We ran r2SCAN on the Zn vacancy in wurtzite ZnO in P63mc, hexagonal and found that its charge-state transition level (1+/0) referenced to the VBM is -0.18 eV, its charge-state transition level (0/1-) referenced to the VBM is 0.19 eV and its charge-state transition level (1-/2-) referenced to the VBM is 0.57 eV.

When WTeO6 in P21/c is calculated with r2SCAN+U, the K0 is 84 GPa.

When cubic Ti-Co-Rh compound TiCo4Rh in F-43m, cubic is calculated with r2SCAN, the Drude plasma energy ħΩ_p is 3.11 eV, the root-mean-square Fermi velocity is 2.45 ×10⁵ m/s, the ρ0λ product is 16.7 ×10⁻¹⁶ Ω m² and the spin polarization P of the electric current is 59 %.

We ran r2SCAN on rhombohedral PdPtAuB (palladium platinum gold boride) in R3m, rhombohedral and found that its calculated bandgap energy is 0.00 eV.

We ran r2SCAN+U on tetragonal ZnMnO2 (zinc manganese oxide) in I-42d, tetragonal and found that its shear elastic modulus is 31.9 GPa, its tensile modulus is 88.7 GPa, its Poisson's ratio ν is 0.39, its crystallographic density Dx is 5.05 g/cm^3, its bulk modulus B is 133 GPa and its A^U is 1.8.

We ran HSE06 on rhombohedral Co-Ni-Cu-Sn compound Co2NiCu3Sn6 in R-3, rhombohedral and found that its D(E) averaged from about 0.4 eV below to about 0.4 eV above EF is 0.401 states/eV per atom.

When Pr12Ni6Tl in Im-3 is calculated with r2SCAN, the K0 is 48 GPa.

When monoclinic La-Mg-Zn compound La8Mg2Zn in C2/m, monoclinic is calculated with r2SCAN, the mean atomic volume is 33.4 Å³ per atom.

When monoclinic Nb2VO5 (niobium vanadium oxide) in C2/c, monoclinic is calculated with r2SCAN+U, the heat of formation is -2.63 eV per atom.

When Cs5P5Se12 in P-4 is calculated with revPBE+D3, the heat of formation is -0.58 eV per atom.

When orthorhombic Sc3ZnC4 (scandium zinc carbide) in Immm, orthorhombic is calculated with r2SCAN, the principal EFG component Vzz at the Zn site is -1.40 ×10²¹ V/m², the (Vxx − Vyy)/Vzz at the Zn site is 0.79, the magnitude of e²qQ/h at the Zn site is 4.12 MHz, the maximum zinc nuclear quadrupole resonance (NQR) frequency is 1.13 MHz, the principal EFG component Vzz at the C site is -1.65 ×10²¹ V/m² and the (Vxx − Vyy)/Vzz at the C site is 0.05.

When rhombohedral AlSiSe in R-3m, rhombohedral is calculated with r2SCAN+rVV10 shifted to the HSE06 gap, the ordinary refractive index at 589 nm is 3.00 and the nc(589 nm) is 2.93.